{"formula": "TiMnCo2Ir2Al2", "sg": "P-4m2", "xc": "DFT-r2SCAN", "E_hull [meV per atom]": 0.0, "cohesive energy (E_coh) [eV/atom]": 5.62, "density of states at the Fermi level [per eV per atom]": 0.17, "bare Sommerfeld coefficient [mJ/(mol K²)]": 3.20, "volumetric mass density [g/cm3]": 10.47, "spin-orbit-corrected formation energy per atom [eV/atom]": -0.764}
{"formula": "HfRhPt", "sg": "P63/mmc, No. 194", "xc": "DFT-r2SCAN", "E_hull [meV per atom]": 65, "cohesive energy (E_coh) [eV/atom]": 6.82, "density of states at the Fermi level [per eV per atom]": 0.56, "bare Sommerfeld coefficient [mJ/(mol K²)]": 3.93, "volumetric mass density [g/cm3]": 16.21, "spin-orbit-corrected formation energy per atom [eV/atom]": -0.983}
{"formula": "hcp Ir", "sg": "P63/mmc", "xc": "DFT-r2SCAN", "lowest optical phonon frequency at Γ (imaginary shown as negative) [cm^-1]": 123.7, "mean linear expansion coefficient α at room temperature [ppm/K]": 6.952, "α⊥c(300 K) [ppm/K]": 6.899, "CTE ∥ c at room temperature [ppm/K]": 7.060, "thermodynamic Grüneisen parameter γth at room temperature": 2.725, "isobaric heat capacity at room temperature [J/(mol K)]": 25.27, "measured": "Ir (Fm-3m): linear thermal expansion coefficient = 6.5 10⁻⁶/K (273 to 373 K), linear thermal expansion coefficient = 6.7 10⁻⁶/K (293 to 473 K), Grüneisen parameter = 1.97, heat capacity = 25 J/(mol K) (293 K); Ir (fcc, Fm-3m): linear thermal expansion coefficient = 6.4 10⁻⁶/K"}
{"formula": "Hf5TaVC3", "sg": "P3m1, No. 156", "case": "pressure: 3 GPa", "xc": "PBEsol+DMFT", "Sommerfeld constant [mJ/(mol K²)]": 34.06}
{"formula": "Bi2Te3", "sg": "P-3m1", "xc": "r²SCAN+rVV10", "CV at 50 K [J/(mol K)]": 80.0, "CV at 100 K [J/(mol K)]": 110.0, "CV at 200 K [J/(mol K)]": 120.5, "CV at 298 K [J/(mol K)]": 123.0, "CV at 600 K [J/(mol K)]": 124.5, "CV at 1000 K [J/(mol K)]": 124.5, "measured": "Bi2Te3 (R-3m): heat capacity = 28.8 cal/(mol K) (298 K)"}
{"formula": "TiRh4Zn2Al", "sg": "P4/mmm, No. 123", "xc": "PBEsol+DMFT", "Sommerfeld constant [mJ/(mol K²)]": 4.712}
{"formula": "Co2Pd2Ni3", "sg": "C2/m, No. 12", "xc": "PBEsol+DMFT", "Sommerfeld constant [mJ/(mol K²)]": 181.93}
{"formula": "PtRhSi", "sg": "F-43m", "xc": "PBEsol+DMFT", "Sommerfeld constant [mJ/(mol K²)]": 2.376}
{"formula": "Ba2BiSb2", "sg": "Immm, No. 71", "xc": "r²SCAN+rVV10", "E_hull [meV per atom]": 0.0, "cohesive energy (E_coh) [eV/atom]": 3.54, "density of states at the Fermi level [per eV per atom]": 0.43, "bare Sommerfeld coefficient [mJ/(mol K²)]": 5.00, "volumetric mass density [g/cm3]": 6.60, "spin-orbit-corrected formation energy per atom [eV/atom]": -1.031}
{"formula": "Sc3IrGe3", "sg": "Cmcm, No. 63", "xc": "DFT-r2SCAN", "E_hull [meV per atom]": 79, "cohesive energy (E_coh) [eV/atom]": 5.28, "density of states at the Fermi level [per eV per atom]": 0.66, "bare Sommerfeld coefficient [mJ/(mol K²)]": 10.92, "volumetric mass density [g/cm3]": 7.17, "spin-orbit-corrected formation energy per atom [eV/atom]": -0.875}
{"formula": "ScPd6Bi", "sg": "P4/mmm", "xc": "PBEsol+DMFT", "Sommerfeld constant [mJ/(mol K²)]": 6.584}
{"formula": "Ir4NiSi2", "sg": "R-3m, No. 166", "case": "biaxial ε∥ = +4.5%, (0001) plane", "xc": "PBEsol+DMFT", "Sommerfeld constant [mJ/(mol K²)]": 13.531}
{"formula": "ordered Hf0.125Zr0.875", "sg": "Immm, No. 71", "xc": "r²SCAN, harmonic", "r2SCAN first phonon gap ω_top/ω_bottom (no gap = 1)": 1, "zero-point energy (ZPE) calculated with r2SCAN [meV per atom]": 23.3, "lattice vibrational entropy (r2SCAN, T = 298 K) [J/(mol K)]": 39.5}
{"formula": "MoOI3Cl", "sg": "Cm, No. 8", "xc": "PBEsol+DMFT", "Sommerfeld constant [mJ/(mol K²)]": 3.210}
{"formula": "ordered W0.5Mo0.5VSe4", "sg": "Cm, No. 8", "xc": "PBEsol+DMFT", "Sommerfeld constant [mJ/(mol K²)]": 9.108}
{"formula": "Y2NbCo2", "sg": "Immm", "xc": "DFT-r2SCAN", "E_hull [meV per atom]": 64, "cohesive energy (E_coh) [eV/atom]": 4.86, "density of states at the Fermi level [per eV per atom]": 0.75, "bare Sommerfeld coefficient [mJ/(mol K²)]": 8.80, "volumetric mass density [g/cm3]": 6.63}
{"formula": "Sc2Hf3Si4", "sg": "P21/c", "xc": "DFT-r2SCAN", "E_hull [meV per atom]": 16, "cohesive energy (E_coh) [eV/atom]": 5.93, "density of states at the Fermi level [per eV per atom]": 0.59, "bare Sommerfeld coefficient [mJ/(mol K²)]": 12.60, "volumetric mass density [g/cm3]": 7.43, "spin-orbit-corrected formation energy per atom [eV/atom]": -0.841}
{"formula": "WCo2RuP4", "sg": "P-6m2, No. 187", "xc": "DFT-r2SCAN", "E_hull [meV per atom]": 73, "cohesive energy (E_coh) [eV/atom]": 5.13, "density of states at the Fermi level [per eV per atom]": 0.40, "bare Sommerfeld coefficient [mJ/(mol K²)]": 7.44, "volumetric mass density [g/cm3]": 8.45, "spin-orbit-corrected formation energy per atom [eV/atom]": -0.460}
{"formula": "LaIr3Si2", "sg": "Imma, No. 74", "xc": "DFT-r2SCAN", "E_hull [meV per atom]": 0.0, "cohesive energy (E_coh) [eV/atom]": 6.81, "density of states at the Fermi level [per eV per atom]": 0.21, "bare Sommerfeld coefficient [mJ/(mol K²)]": 2.94, "volumetric mass density [g/cm3]": 12.84, "spin-orbit-corrected formation energy per atom [eV/atom]": -1.011}
{"formula": "RbNa2MnI6", "sg": "P1, No. 1", "xc": "r²SCAN+U+rVV10", "E_hull [meV per atom]": 112, "density of states at the Fermi level [per eV per atom]": 0.05, "bare Sommerfeld coefficient [mJ/(mol K²)]": 1.2, "volumetric mass density [g/cm3]": 4.04, "spin-orbit-corrected formation energy per atom [eV/atom]": -1.075}
{"formula": "Sr2InGe2", "sg": "P4/mbm, No. 127", "xc": "DFT-r2SCAN", "E_hull [meV per atom]": 56, "cohesive energy (E_coh) [eV/atom]": 3.34, "density of states at the Fermi level [per eV per atom]": 0.42, "bare Sommerfeld coefficient [mJ/(mol K²)]": 5.00, "volumetric mass density [g/cm3]": 5.29}
{"formula": "amorphous Te66Sb27Ge7", "xc": "r²SCAN+rVV10", "remark": "a learned potential made the glass", "vibrational entropy at room temperature [k_B per atom]": 6.04, "zero-point energy [meV per atom]": 17.2}
{"formula": "Ag2MgGeSe4", "sg": "I-4", "xc": "first-order quasi-harmonic phonons in HSE06 (with r²SCAN's k-mesh correction)", "coefficient of linear thermal expansion αL at room temperature, averaged over directions (HSE06 hybrid functional) [ppm/K]": 7.9, "mean linear thermal expansion coefficient from 300 to 1000 K calculated with HSE06 [ppm/K]": 8.4, "HSE06 Grüneisen parameter γ at room temperature": 0.75, "isochoric temperature derivative of pressure at room temperature from the HSE06 hybrid functional [MPa/K]": 1.13, "KR (300 K, HSE06) [GPa]": 47.0, "heat capacity at constant pressure at 300 K by HSE06 [J/(mol K)]": 190.4}
{"formula": "ZnTi(BO3)2", "sg": "P21/c", "xc": "DFT-r2SCAN", "S_vib(50 K) [J/(mol K)]": 6, "S_vib(100 K) [J/(mol K)]": 29, "S_vib(200 K) [J/(mol K)]": 88, "S_vib(298 K) [J/(mol K)]": 143, "S_vib(600 K) [J/(mol K)]": 273, "S_vib(1000 K) [J/(mol K)]": 388}
{"formula": "ScRhPdCu", "sg": "Pmmm, No. 47", "xc": "DFT-r2SCAN", "E_hull [meV per atom]": 10, "cohesive energy (E_coh) [eV/atom]": 5.03, "density of states at the Fermi level [per eV per atom]": 0.46, "bare Sommerfeld coefficient [mJ/(mol K²)]": 4.36, "volumetric mass density [g/cm3]": 9.02}
{"formula": "ZrNb3Fe8", "sg": "R3m, No. 160", "xc": "DFT-r2SCAN", "E_hull [meV per atom]": 19, "cohesive energy (E_coh) [eV/atom]": 5.25, "density of states at the Fermi level [per eV per atom]": 0.85, "bare Sommerfeld coefficient [mJ/(mol K²)]": 24.1, "volumetric mass density [g/cm3]": 8.08}
{"formula": "ordered HfZr0.5Ti0.5CSi", "sg": "Pm, No. 6", "case": "1/1 SL", "xc": "PBEsol+DMFT", "Sommerfeld constant [mJ/(mol K²)]": 3.164}
{"formula": "VMoS3Se", "sg": "P1, No. 1", "xc": "PBEsol+DMFT", "Sommerfeld constant [mJ/(mol K²)]": 9.078}
{"formula": "Cu2VTe3", "sg": "P21/m", "xc": "r²SCAN+rVV10", "E_hull [meV per atom]": 53, "cohesive energy (E_coh) [eV/atom]": 3.72, "density of states at the Fermi level [per eV per atom]": 0.36, "bare Sommerfeld coefficient [mJ/(mol K²)]": 5.10, "volumetric mass density [g/cm3]": 6.55, "spin-orbit-corrected formation energy per atom [eV/atom]": -0.263}
{"formula": "Co2NiCu4", "sg": "P1, No. 1", "xc": "PBEsol+DMFT", "Sommerfeld constant [mJ/(mol K²)]": 136.29}
{"formula": "Sr8Sb5S", "sg": "I-4, No. 82", "xc": "r²SCAN+rVV10", "E_hull [meV per atom]": 41, "cohesive energy (E_coh) [eV/atom]": 3.72, "density of states at the Fermi level [per eV per atom]": 0.52, "bare Sommerfeld coefficient [mJ/(mol K²)]": 17.2, "volumetric mass density [g/cm3]": 4.69, "spin-orbit-corrected formation energy per atom [eV/atom]": -1.398}
{"formula": "MoCo3", "sg": "Pmmn", "xc": "PBEsol+DMFT", "Sommerfeld constant [mJ/(mol K²)]": 22.392}